optPBE-vdW gives hexagonal PbAs (space group P6_3/mmc, #194) a cell volume V of 112.6 Å³ and a number of atoms in the cell of 4. r2SCAN predicts that tetragonal Cu2BeGeTe4 (space group I-4, #82) has a cell volume V (Z = 2) of 410.0 Å³. PBEsol predicts that LaLuCu2O2Te2 (space group P4mm) has a cell volume V (8 atoms) of 148.4 Å³ and a volume per atom of 18.55 Å³. r2SCAN predicts that monoclinic TaPbF7 (space group P2_1/m, #11) has a cell volume V (Z = 2) of 243.0 Å³.